Computed values

La2ZnRhO6 (space group P21/c) | PBE | conventional cell volume (20 atoms) 256.0 Å³ | volume per atom 12.80 Å³
B3 ZnO | PBE | conventional cell volume (8 atoms) 99.18 Å³ | volume per atom 12.40 Å³